DFT results

compound	symmetry	functional	result
ZnN₂O₂F₄	Pmmn	HSE	computed least direct gap 3.09 eV
NaCaTaO₄	Cmcm	HSE	computed least direct gap 5.68 eV; computed band gap with spin-orbit coupling 5.60 eV; computed least direct gap with spin-orbit coupling 5.68 eV